DFT results

crystal & space group & system & theory & HSE06 acceptor ionisation energy of the defect, measured from the top of the valence band [eV] & HSE06 energy separation between the deepest defect level and the nearest band edge [eV] \\
\hline
Ga7AlP8 & F-43m & Mn on Ga's site & the study of a defect in HSE06 (with r2SCAN's lattice and size correction) & 0.46 & 0.46 \\